Compound; Space group; Method; Interband ε2 (3 eV); Interband ε2 (5 eV)
Sr2Pt3ZnGe4; P-4m2, No. 115; r2SCAN; 7.3; 6.8